Simulation summary

Calculations on RbBiGeS4 (P21/c) with PBE+D3 yield a cell volume V of 748.4 Å³ and a number of atoms in the cell of 28. With vdW-DF2, we obtain for tetragonal Ir2CuZn (P4mm) a cell volume V of 60.67 Å³ and a number of formula units Z of 1. With r²SCAN, we obtain for wurtzite GaN (P63mc) a cell volume V (4 atoms) of 45.74 Å³. Calculations on NiPt2Cu3 (Pmmm) with SevenNet-l3i5 (machine-learned potential) yield a cell volume V of 77.83 Å³ and a number of atoms in the cell of 6.